Simulation summary

MACE-MPA-0 (machine-learned potential) run on SnCdAsSb (space group Cc), [001] axis strained uniaxially by -2% finished: E_strain = 1.337 meV/atom, tension-positive uniaxial stress = -0.663 GPa
PET-OMat-S+D3(BJ) (machine-learned potential) run on ZnBeTe2 (space group P-4m2), (001) in-plane biaxial strain of -1.5% finished: E_strain = 2.745 meV/atom, average of the two in-plane principal stresses (tension taken as positive) = -1.222 GPa
r²SCAN run on In4N3As (space group P3m1), [0001] axis strained uniaxially by -2.4% finished: E_strain = 4.526 meV/atom, tension-positive uniaxial stress = -3.360 GPa
BEEF-vdW run on LiH (space group R3m), (0001) in-plane biaxial strain of -4.5%, no out-of-plane cell relaxation finished: E_strain = 13.47 meV/atom, average of the two in-plane principal stresses (tension taken as positive) = -6.048 GPa